First-principles data

Crystal & Symmetry & Functional & Result \\
\hline
orthorhombic Ta$_{2}$Ti$_{3}$Zr$_{3}$N$_{2}$ & #69 & PET-OMAD-S (machine-learned potential) & unit cell volume 632.6 Å³; number of formula units Z 4 \\
tetragonal AuGeP$_{2}$ & #122 & r2SCAN & unit cell volume 331.5 Å³; number of atoms in the cell 16; volume per atom 20.72 Å³ \\